Formula & Symmetry & Functional & Formation energy from the elements [eV atom⁻¹] \\
\hline
Cr2 Mg1 Mn2 Se6 & R$\bar{3}$, no. 148 & DFT-r2SCAN & -1.0 \\
Sc4C3 & I-43d & DFT-HSE06 & -0.6 \\
Hf1 Mo1 O7 Te1 & P3, no. 143 & r2SCAN+D4 & -2.3 \\
Ni5SnTe2 & I4/mmm & DFT-PBE & -0.2 \\